Computed values

Task: estimate the r2SCAN result for a substitutional sulfur impurity at the oxygen site (S_{O}) in GdVO4 in I4_1/a (sublattice concentration 1/16).
Answer: total spin magnetic moment of the cell 28 μ_B and largest local spin magnetic moment μ_spin 6.753 μ_B

Task: estimate the rev-vdW-DF2 result for a substitutional selenium impurity at the nitrogen site (Se_{N}) in 2H β-CuCNS (sublattice concentration 1/8).
Answer: total spin magnetic moment of the cell 0.999 μ_B and largest local spin magnetic moment μ_spin 0.283 μ_B